Calculated properties

LiGaSiF6 in P312, #149 was studied in r2SCAN, where its electrons per atom (filled shells, Ga 4s) equals 1.9, its band centre from the valence band top (filled shells, Ga 4s) equals -1.04 eV, its electrons per atom (filled shells, Ga 4p) equals 0.3, its band centre from the valence band top (filled shells, Ga 4p) equals -4.39 eV, its electrons per atom (filled shells, Si 3p) equals 0.7 and its band centre from the valence band top (filled shells, Si 3p) equals -6.10 eV.